Simulation summary

## Sm<sub>5</sub>Ir<sub>3</sub> (P4/ncc, #130)
r2SCAN results
volume of the unit cell: 793.3 Å³
number of atoms in the cell: 32

## LiOsMoO<sub>6</sub> (P1, #1)
r2SCAN results
unit-cell volume (Z = 1): 108.8 Å³
volume per atom: 12.09 Å³

## MoPd<sub>3</sub>Si<sub>2</sub> (P4/mmm, #123)
r2SCAN results
cell volume V: 85.14 Å³
number of atoms in the cell: 6

## orthorhombic NaTaO<sub>3</sub> (Pnma, #62)
PBE results
conventional cell volume (20 atoms): 242.6 Å³

## Sr2MgReSe6 (Fm-3m)
PBE results
conventional cell volume (40 atoms): 1039 Å³

## BeMg<sub>6</sub>Te<sub>7</sub> (R3, #146)
HSE06 results
conventional cell volume (hexagonal axes, Z = 3): 1335 Å³

## Ta<sub>2</sub>Ga<sub>3</sub>Al (C2/m, #12)
r2SCAN results
cell volume V: 409.0 Å³
number of atoms in the cell: 24

## CsLiCl<sub>2</sub> (P4/nmm, #129)
MACE-MPA-0 (machine-learned potential) results
volume of the conventional unit cell (8 atoms): 236.4 Å³

## BaCdAu<sub>2</sub>Zn (F222, #22)
r2SCAN results
volume of the conventional unit cell: 488.6 Å³
number of atoms in the cell: 20

## FeNi (Pm-3m, #221)
PET-OMat-S (machine-learned potential) results
unit cell volume (2 atoms): 22.89 Å³
volume per atom: 11.45 Å³

## Mg<sub>2</sub>MnRuN<sub>4</sub> (C222<sub>1</sub>, #20)
r2SCAN results
unit cell volume (64 atoms): 601.0 Å³

## Sc<sub>6</sub>Si (Cmcm, #63)
r2SCAN results
unit cell volume: 657.7 Å³
number of atoms in the cell: 28